Simulation summary

formula & symmetry & case & theory & result \\
\hline
NaLaZr2O6 & Pmn21 & - & HSE06 & mean atomic volume 13.4 Å³ per atom \\
Cu4AuAl & C2/m & - & r2SCAN & formation energy -0.15 eV per atom \\
monoclinic B₈O & Pm & absolute temperature 300 K & r2SCAN & median free path of the heat carriers 420 nm; median group velocity vg of the heat carriers 8.1 km s⁻¹; median relaxation time of heat-carrying phonons 39 ps \\
tetragonal In₇Pt₂Ca & I4/mmm & - & r²SCAN+rVV10 & compression modulus 76 GPa \\